Calculated properties

r2SCAN meta-GGA run on CaSiP2O8 (space group No. 15) finished: d_min(P–first shell) = 1.501 Å, longest P–X distance (X = first-shell neighbor) = 1.555 Å